First-principles data

Q: What does PBEsol+DMFT give for W$_6$Mo$_3$Cr$_3$C$_2$N$_{10}$ (Cm)?
A: The Sommerfeld constant is 35.90 mJ/(mol K²).

Q: What does DFT-r2SCAN give for intermetallic Ti$_2$Ni$_2$GaBi (I$\bar{4}$2d)?
A: The lattice vibrational entropy at 50 K is 12.6 J/(mol K), the lattice vibrational entropy at 100 K is 50.4 J/(mol K), the lattice vibrational entropy at 200 K is 124.8 J/(mol K), the lattice vibrational entropy at 298 K is 178.2 J/(mol K), the lattice vibrational entropy at 600 K is 278.4 J/(mol K) and the lattice vibrational entropy at 1000 K is 354.0 J/(mol K).

Task: estimate the DFT-r2SCAN result for intermetallic LaZnIn$_4$ (P2$_1$/m).
Answer: formation energy relative to the convex hull 52 meV atom⁻¹, cohesion energy 2.87 eV per atom, DOS(E$_F$) 0.41 per eV per atom, bare Sommerfeld coefficient 5.82 mJ/(mol K²) and volumetric mass density 7.37 g/cm^3

Task: estimate the DFT-r2SCAN result for intermetallic Ca$_2$CuZn$_7$ (P$\bar{4}$m2).
Answer: formation energy relative to the convex hull 49 meV atom⁻¹, cohesion energy 2.05 eV per atom, DOS(E$_F$) 0.48 per eV per atom, bare Sommerfeld coefficient 11.3 mJ/(mol K²) and volumetric mass density 5.50 g/cm^3

Q: What does PBEsol+DMFT give for intermetallic HfV$_4$W (F$\bar{4}$3m)?
A: The Sommerfeld constant is 33.150 mJ/(mol K²).

As measured, Ga2O3 (C2/m) has a heat capacity of 92.05 J/(mol K) (β, 300.79 K, corrected for impurities).
Q: What does r2SCAN, quasi-harmonic to first order, at constant pressure, with the electrons' part, if any give for beta-Ga$_2$O$_3$ (C2/m)?
A: The heat capacity at constant pressure at 300 K (r2SCAN) is 92.5 J/(mol K).

Q: What does DFT-r2SCAN give for intermetallic Y$_2$IrCu$_2$ (C2/m)?
A: The formation energy relative to the convex hull is 77 meV atom⁻¹, the cohesion energy is 5.08 eV per atom, the DOS(E$_F$) is 0.49 per eV per atom, the bare Sommerfeld coefficient is 5.80 mJ/(mol K²), the volumetric mass density is 8.35 g/cm^3 and the ΔE$_f$ with SOC is -0.442 eV per atom.

Task: estimate the DFT-r2SCAN result for Ca$_6$PN$_2$ (C2/m).
Answer: formation energy relative to the convex hull 92 meV atom⁻¹, cohesion energy 3.73 eV per atom, DOS(E$_F$) 0.04 per eV per atom, bare Sommerfeld coefficient 0.81 mJ/(mol K²) and volumetric mass density 2.26 g/cm^3

Q: What does DFT-r2SCAN give for Mg2Rh5GeB2 (P4/mbm)?
A: The formation energy relative to the convex hull is 0.0 meV atom⁻¹, the cohesion energy is 5.37 eV per atom, the DOS(E$_F$) is 0.19 per eV per atom, the bare Sommerfeld coefficient is 4.5 mJ/(mol K²) and the volumetric mass density is 8.62 g/cm^3.

Q: What does DFT-r2SCAN give for Bi$_4$Ir$_6$O$_{19}$ (bismuth iridium oxide) (I23)?
A: The formation energy relative to the convex hull is 99 meV atom⁻¹, the cohesion energy is 4.61 eV per atom, the DOS(E$_F$) is 0.21 per eV per atom, the bare Sommerfeld coefficient is 14.2 mJ/(mol K²), the volumetric mass density is 10.47 g/cm^3 and the ΔE$_f$ with SOC is -0.914 eV per atom.

Task: estimate the DFT-r2SCAN result for AgPd$_2$S$_4$ (silver palladium sulfide) (Fd$\bar{3}$m).
Answer: formation energy relative to the convex hull 67 meV atom⁻¹, cohesion energy 3.52 eV per atom, DOS(E$_F$) 0.69 per eV per atom, bare Sommerfeld coefficient 11.41 mJ/(mol K²) and volumetric mass density 5.53 g/cm^3

Q: What does DFT-r2SCAN give for La$_2$MnRhSi$_4$ (lanthanum manganese rhodium silicide) (Amm2)?
A: The formation energy relative to the convex hull is 16 meV atom⁻¹, the cohesion energy is 5.22 eV per atom, the DOS(E$_F$) is 0.43 per eV per atom, the bare Sommerfeld coefficient is 8.08 mJ/(mol K²) and the volumetric mass density is 5.94 g/cm^3.

Task: estimate the DFT-r2SCAN result for Na$_6$CdO$_4$ (sodium cadmium oxide) (P4$_2$/nmc).
Answer: molar heat capacity at constant volume at 50 K 40 J/(mol K), molar heat capacity at constant volume at 100 K 120 J/(mol K), molar heat capacity at constant volume at 200 K 209 J/(mol K), molar heat capacity at constant volume at 298 K 241 J/(mol K), molar heat capacity at constant volume at 600 K 265 J/(mol K) and molar heat capacity at constant volume at 1000 K 271 J/(mol K)

Task: estimate the DFT-r2SCAN result for intermetallic Y$_6$Ru$_2$Ag (Immm).
Answer: formation energy relative to the convex hull 39 meV atom⁻¹, cohesion energy 4.75 eV per atom, DOS(E$_F$) 0.86 per eV per atom, bare Sommerfeld coefficient 18.18 mJ/(mol K²) and volumetric mass density 6.07 g/cm^3

Task: estimate the PBEsol+DMFT result for intermetallic Nb$_2$W$_3$ (R$\bar{3}$m).
Answer: Sommerfeld constant 5.945 mJ/(mol K²)

Q: What does r2SCAN+rVV10 give for GdNiBr (gadolinium nickel bromide) (P$\bar{3}$m1)?
A: The formation energy relative to the convex hull is 2 meV atom⁻¹, the cohesion energy is 4.72 eV per atom, the DOS(E$_F$) is 0.61 per eV per atom, the bare Sommerfeld coefficient is 4.35 mJ/(mol K²) and the volumetric mass density is 6.82 g/cm^3.

Task: estimate the DFT-r2SCAN result for Sr$_2$AgGa$_3$Ge$_4$ (strontium silver gallium germanide) (P$\bar{4}$m2).
Answer: formation energy relative to the convex hull 64 meV atom⁻¹, cohesion energy 3.40 eV per atom, DOS(E$_F$) 0.29 per eV per atom, bare Sommerfeld coefficient 6.8 mJ/(mol K²) and volumetric mass density 5.99 g/cm^3

Q: What does PBEsol+DMFT give for intermetallic Fe$_6$In$_2$SnPb$_3$ (Imm2) (under 6 GPa) (remark: not the ground state)?
A: The Sommerfeld constant is 431.9 mJ/(mol K²).

Task: estimate the DFT-r2SCAN result for Sc2AgGa (Fm-3m).
Answer: formation energy relative to the convex hull 17 meV atom⁻¹, cohesion energy 3.94 eV per atom, DOS(E$_F$) 0.55 per eV per atom, bare Sommerfeld coefficient 5.16 mJ/(mol K²) and volumetric mass density 5.72 g/cm^3

Q: What does DFT-r2SCAN give for intermetallic Y$_6$Cu$_2$Al (Immm)?
A: The formation energy relative to the convex hull is 4 meV atom⁻¹, the cohesion energy is 4.23 eV per atom, the DOS(E$_F$) is 0.76 per eV per atom, the bare Sommerfeld coefficient is 16.11 mJ/(mol K²) and the volumetric mass density is 4.86 g/cm^3.

Task: estimate the DFT-r2SCAN result for intermetallic MnCu$_{14}$Zn (Amm2).
Answer: formation energy relative to the convex hull 30 meV atom⁻¹, cohesion energy 3.70 eV per atom, DOS(E$_F$) 0.32 per eV per atom, bare Sommerfeld coefficient 12.0 mJ/(mol K²) and volumetric mass density 8.89 g/cm^3

Q: What does DFT-r2SCAN give for intermetallic ZnGa$_5$Sn (P4/mmm)?
A: The formation energy relative to the convex hull is 140 meV atom⁻¹, the cohesion energy is 2.56 eV per atom, the DOS(E$_F$) is 0.36 per eV per atom, the bare Sommerfeld coefficient is 6.02 mJ/(mol K²), the volumetric mass density is 6.46 g/cm^3 and the ΔE$_f$ with SOC is 0.142 eV per atom.

Q: What does DFT-r2SCAN give for Cs2HfF6 (P-3m1)?
A: The molar heat capacity at constant volume at 50 K is 86.4 J/(mol K), the molar heat capacity at constant volume at 100 K is 135.9 J/(mol K), the molar heat capacity at constant volume at 200 K is 180.0 J/(mol K), the molar heat capacity at constant volume at 298 K is 199.8 J/(mol K), the molar heat capacity at constant volume at 600 K is 217.8 J/(mol K) and the molar heat capacity at constant volume at 1000 K is 221.4 J/(mol K).

Q: What does DFT-r2SCAN give for La3Fe7Al2 (R-3m)?
A: The formation energy relative to the convex hull is 175 meV atom⁻¹, the cohesion energy is 4.29 eV per atom, the DOS(E$_F$) is 0.72 per eV per atom, the bare Sommerfeld coefficient is 20.3 mJ/(mol K²) and the volumetric mass density is 6.79 g/cm^3.